Compound, Symmetry, Case, Theory, Result
F6MgPb, "R-3, no. 148", -, r2SCAN meta-GGA, softest optical mode frequency at q = 0 (negative if unstable) -203.9 cm^-1; mean high-frequency relative permittivity 2.841; zero-frequency electronic refractive index (directional average) 1.685
ordered Rb1.5Li0.5CeSe3, "C2/m, no. 12", -, r2SCAN+rVV10 shifted to the HSE06 gap, refractive index at 589 nm normal to the ab plane 2.53; refractive index n along [100] at λ = 589 nm 3.20; n_b(589 nm) 3.21
GaAl3N4, R3m, +1% biaxial strain in the (0001) plane, CHGNet 0.3.0+D3(BJ) (machine-learned potential), mean atomic volume 11 A^3/atom
ZnGaAsS, R3m, electrons, r2SCAN + spin-orbit coupling, highest power factor normalised by the relaxation time at room temperature with a Seebeck coefficient of magnitude no less than 100 microvolts per K 1.4 ×10¹⁰ W/(m K² s); highest power factor normalised by the relaxation time at 600 K with a Seebeck coefficient of magnitude no less than 100 microvolts per K 4.0 ×10¹⁰ W/(m K² s)
HgW8, "I4/mmm, no. 139", "+3.6% uniaxial deformation along [001], cell otherwise fixed", CHGNet 0.3.0 (machine-learned potential), E(ε) − E(0) 21.02 meV/atom; uniaxial stress σ (positive in tension) 10.86 GPa
body-centered tetragonal In(101)/orthorhombic SrNbO3(010) stack, -, -, r2SCAN+rVV10, separation work 1.09 J/m²; d_min (film–substrate) 3.44 Å; contact potential V_c 1.63 eV
Cu2La2O2STe, "P4mm, no. 99", fluorine incorporated on the tellurium sublattice (F(Te)), HSE06 hybrid DFT, (+/-) defect level above the top of the valence band 0.86 eV; (+/-) defect level below the bottom of the conduction band 1.45 eV
MnCu4Sn, F-43m, -, r2SCAN meta-GGA, density 8.56 g/cm^3; decomposition energy ΔE_d (compound minus competing phases) 2 meV/atom; cohesive energy of the solid 3.71 eV per atom; Fermi-level density of states 0.15 per eV per atom
CuO6WZn2, "P1, no. 1", -, r2SCAN+U, number of electrons in occupied 2p states per O atom 5.1; DOS-weighted average of E − E_VBM over occupied O 2p states -3.04 eV
cubic K2SiF6(110) deposited on cubic ScPtSb(110), -, -, r2SCAN+rVV10 with HSE06 band edges, valence band step from ScPtSb to K2SiF6 -7.27 eV; conduction band step from ScPtSb to K2SiF6 2.16 eV
AuHf2Ta, "P4/mmm, no. 123", -, r2SCAN meta-GGA, mean atomic volume 20 A^3/atom
F2NaNbO2, "P21/c, no. 14", T/K = 300, r2SCAN meta-GGA, 50% thermal conductivity accumulation frequency at 100 nm grain size 64 cm^-1; 90% thermal conductivity accumulation frequency at 100 nm grain size 607 cm^-1
At2K2ORb2, "I4/mmm, no. 139", -, r2SCAN+rVV10, ⟨V_Bader⟩(Rb) 30.3 Å3; ⟨V_Bader⟩(K) 21.9 Å3; ⟨V_Bader⟩(O) 21.8 Å3; ⟨V_Bader⟩(At) 65.9 Å3
ordered Hf0.5Ti2.5In2, "P4/mmm, no. 123", -, r2SCAN meta-GGA, "unscreened plasma frequency 2.86 eV; v_F,rms 3.74 ×10⁵ m/s; figure of merit ρ_0λ 24.5 ×10⁻¹⁶ Ω m²; smallest principal plasma frequency 0.96 eV; ħω_p (max) 3.44 eV; resistivity × MFP along the best axis 17.2 ×10⁻¹⁶ Ω m²"
cubic GaP, -, nitrogen incorporated on the phosphorus sublattice complexed with tellurium incorporated on the phosphorus sublattice (N(P)–Te(P)), HSE06 hybrid DFT, pairing energy (positive if bound) for Fermi level at the valence band maximum 0.08 eV; pairing energy (positive if bound) for Fermi level in the middle of the gap 0.08 eV; pairing energy (positive if bound) for neutral defects 0.34 eV
BaAl4O7, Pnma, Eu on Ba's site, r2SCAN with HSE06 band edges, "spectral width of the emission at room temperature (e⁻ capture, initial q = +1) 0.63 eV"